First-principles data

1. CaRhSb2 (#160): r2SCAN+rVV10 wavelength of the reflectance dip 560 nm, reflectance at the dip 42 %
2. Mg2PdSn (#194): r2SCAN wavelength of the reflectance dip 500 nm, reflectance at the dip 55 %
3. CaPd4In (#216): r2SCAN wavelength of the reflectance dip 610 nm, reflectance at the dip 61 %
4. Ba4Zn3Bi8 (#115): r2SCAN+rVV10 wavelength of the reflectance dip 600 nm, reflectance at the dip 31 %
5. CrRh4 (I4/m): r2SCAN wavelength of the reflectance dip 500 nm, reflectance at the dip 72 %
6. Ti5Al2C3 MAX phase: r2SCAN wavelength of the reflectance dip 510 nm, reflectance at the dip 45 %
7. YRhBi (#189): r2SCAN wavelength of the reflectance dip 560 nm, reflectance at the dip 43 %
8. La6PdZn5 (#65): r2SCAN wavelength of the reflectance dip 650 nm, reflectance at the dip 57 %